formula	symmetry	method	unit cell volume (16 atoms) [Å³]
V-W compound V3W	Fm-3m, no. 225	SOGGA	217.0